* orthorhombic Cd2MgSSe2 in #71: DFT-HSE06 volume of the unit cell (Z = 2) 255.9 Å³
* monoclinic AgO6Sb3 in #10: MS-B86bl volume of the unit cell 161.0 Å³, number of atoms in the cell 10
* rhombohedral As2F4Mn2Sr3 in #166: DFT-r2SCAN volume of the unit cell (hexagonal axes) 640.9 Å³, number of atoms in the cell 33
* Ca2Pd3 in Immm: DFT-r2SCAN volume of the unit cell (10 atoms) 209.4 Å³, volume per atom 20.94 Å³